PrHoSe3 in Cmcm by r²SCAN+rVV10 => electron occupation of the 5d subshell per praseodymium atom 1.8, electron occupation of the 5d subshell per holmium atom 1.8, electron occupation of the 4p subshell per selenium atom 4.7, centre of gravity of the occupied Se 4p states with respect to the top of the valence band -2.32 eV
C14H12O5 in P-1, no. 2 by r²SCAN+rVV10 => me* 9.70 m_0
ML tin monoxide supported on molybdenum(111) by r²SCAN+rVV10 => ideal work of separation (unrelaxed) 1.607 J/m^2, interlayer spacing at the contact 2.154 Å, WF of the contact 4.033 eV, vacuum level (VL) shift due to the added sheet -0.052 eV
Br6Tl2W in I4/m, no. 87 by HSE06 => calculated smallest direct band-gap energy Eg,dir 1.26 eV
Zn4BeS5 in I-4 by r2SCAN => magnetization M 0.00 μ_B/atom
Cl4ErH2Pr in P-6m2, no. 187, point defect Pr(i), chemical potentials set by the host's decomposition products by r²SCAN+rVV10 with HSE06 band edges => energy of formation for net charge +2 with the electron chemical potential at the VBM -4.89 eV, energy of formation for net charge +1 with the electron chemical potential at the VBM -1.39 eV, energy of formation for net charge 0 with the electron chemical potential at the VBM 2.71 eV, energy of formation for net charge -1 with the electron chemical potential at the VBM 7.77 eV
B4Ca2CoRh4 in Fmmm, no. 69 by r2SCAN => magnetization M 0.00 μ_B/atom
BaGd2O7Sc2 in P4_2/mnm, no. 136, 600 K by r2SCAN => median free path of the heat carriers 23 nm, median group velocity of heat-carrying phonons 2.9 km s⁻¹, median lifetime of the phonons responsible for heat conduction 7.4 ps
MnO5PV in P-1, no. 2, 300 K by r²SCAN+U => lattice thermal conductivity κL of an individual 100 nm crystallite along the a axis 5.3 W/(m K), lattice thermal conductivity along the b axis within a single 100 nm grain 4.6 W/(m K), c-axis κph within one 100 nm crystallite 4.0 W/(m K)
YCoSn3 in I4mm, 119Sn Mössbauer spectrum by r2SCAN => average isomer shift relative to CaSnO3 or SnO2 2.07 mm/s
Br6OsRb in R-3m, no. 166 by r²SCAN+rVV10 => in-plane (ab) hole effective mass 1.0 m_0, c-axis hole effective mass 3.3 m_0
B32 CdLi by r2SCAN => R(450 nm) 7 %, R(550 nm) 86 %, R(633 nm) 90 %, R(650 nm) 91 %
amorphous Co74Zr11Al10Si5 by r2SCAN (remark: a learned potential made the glass) => density ρ 7.699 g cm⁻³, per-atom formation energy -0.096 eV atom⁻¹
MnO7P2 in P-1, no. 2 by r²SCAN+U shifted to the HSE06 gap => n(0) 1.91, ion-clamped dielectric constant 3.64, index of refraction n for 589 nm light 1.99, optical birefringence (λ → ∞) 0.113, Δn at 589 nm 0.148, Abbe no. 14
BaBi2Rh2 in P2_1/m, no. 11 by r²SCAN+rVV10 => DOS(EF) (with SOC) 0.57 per eV per atom
Cl2GeY2 in P-3m1, no. 164, 2D sheet, 1 ML by r²SCAN+rVV10 => E_f -1.94 eV atom⁻¹